Simulation summary

With r2SCAN+SOC, we obtain for C14H16N2O5S (P-1) a VB spin splitting of 0.00 meV, a VB spin-splitting coefficient α of 0.00 eV Å, a conduction-band spin splitting of 0.00 meV and a spin-splitting strength α in the conduction band of 0.00 eV Å.
With r2SCAN+SOC, we obtain for W3HfRb2O12 (R-3m) a VB spin splitting of 0.00 meV, a VB spin-splitting coefficient α of 0.00 eV Å, a conduction-band spin splitting of 0.00 meV and a spin-splitting strength α in the conduction band of 0.00 eV Å.
Calculations on Ga2PoS4 (I4/m) with r2SCAN+SOC yield a VB spin splitting of 0.00 meV, a VB spin-splitting coefficient α of 0.00 eV Å, a conduction-band spin splitting of 0.00 meV and a spin-splitting strength α in the conduction band of 0.00 eV Å.
With r2SCAN+SOC, we obtain for Li2PtO3 (C2/m) a VB spin splitting of 0.00 meV, a VB spin-splitting coefficient α of 0.00 eV Å, a conduction-band spin splitting of 0.00 meV and a spin-splitting strength α in the conduction band of 0.00 eV Å.
Calculations on Na5P3O10 (C2/c) with r2SCAN+SOC yield a VB spin splitting of 0.00 meV, a VB spin-splitting coefficient α of 0.00 eV Å, a conduction-band spin splitting of 0.00 meV and a spin-splitting strength α in the conduction band of 0.00 eV Å.
With r2SCAN+SOC, we obtain for KLuP2S6 (P-1) a VB spin splitting of 0.00 meV, a VB spin-splitting coefficient α of 0.00 eV Å, a conduction-band spin splitting of 0.00 meV and a spin-splitting strength α in the conduction band of 0.00 eV Å.
With r2SCAN+SOC, we obtain for TlRb3Cs2Br6 (C2/m) a VB spin splitting of 0.00 meV, a VB spin-splitting coefficient α of 0.00 eV Å, a conduction-band spin splitting of 0.00 meV and a spin-splitting strength α in the conduction band of 0.00 eV Å.
With r2SCAN+SOC, we obtain for InCuSb2S5 (Cmc21) a VB spin splitting of 0.00 meV, a VB spin-splitting coefficient α of 0.11 eV Å, a conduction-band spin splitting of 0.00 meV and a spin-splitting strength α in the conduction band of 0.14 eV Å.
Calculations on tetragonal TiSrO3 with r2SCAN+SOC yield a VB spin splitting of 0.00 meV, a VB spin-splitting coefficient α of 0.00 eV Å, a conduction-band spin splitting of 0.00 meV and a spin-splitting strength α in the conduction band of 0.00 eV Å.
With r2SCAN+SOC, we obtain for C7H6AgN5 (P21/c) a VB spin splitting of 0.00 meV, a VB spin-splitting coefficient α of 0.00 eV Å, a conduction-band spin splitting of 0.00 meV and a spin-splitting strength α in the conduction band of 0.00 eV Å.
Calculations on TiCs2IBr5 (I4mm) with r2SCAN+SOC yield a VB spin splitting of 0.00 meV and a conduction-band spin splitting of 0.00 meV.
With r2SCAN+SOC, we obtain for RuTlO4Cl (C2/m) a VB spin splitting of 0.00 meV, a VB spin-splitting coefficient α of 0.00 eV Å, a conduction-band spin splitting of 0.00 meV and a spin-splitting strength α in the conduction band of 0.00 eV Å.